Simulation summary

DFT (r2SCAN) run on KCsLi2S2 in P4mm finished: unit cell volume = 146.8 Å³, number of formula units Z = 1
DFT (r2SCAN) run on CdCr3O6 in R3 finished: unit cell volume (hexagonal axes) = 308.1 Å³, number of formula units Z = 3
PET-MAD-S 1.6 (machine-learned potential) run on MgAgAlTe3 in Cm finished: unit cell volume (12 atoms) = 380.5 Å³
r2SCAN+U run on Ta2MoO7 in Cm finished: unit cell volume = 826.2 Å³, number of atoms in the cell = 60, volume per atom = 13.77 Å³
DFT (r2SCAN) run on Nb5N6 in P6_3/mcm finished: unit cell volume = 244.6 Å³, number of formula units Z = 2
MACE-MPA-0 (machine-learned potential) run on Mo2Co3Pt3 in Pmmm finished: unit cell volume = 110.1 Å³, number of atoms in the cell = 8
PET-OMAD-S (machine-learned potential) run on HfNb2N3 in P4/mmm finished: unit cell volume (12 atoms) = 129.9 Å³
SevenNet-l3i5 (machine-learned potential) run on AgCo7 in P4/mmm finished: unit cell volume (8 atoms) = 94.32 Å³
DFT (PBE) run on Li3NO4 in Pnma finished: unit cell volume (Z = 4) = 291.0 Å³, volume per atom = 9.093 Å³
SCAN run on Ru2PtNi in P4mm finished: unit cell volume (4 atoms) = 51.53 Å³, volume per atom = 12.88 Å³
HSE06+D3 run on sphalerite-type cadmium telluride finished: unit cell volume = 269.3 Å³, number of atoms in the cell = 8
DFT (PBEsol) run on ZrSiO4 (zirconium silicate) in F-43m finished: unit cell volume = 558.4 Å³, number of formula units Z = 4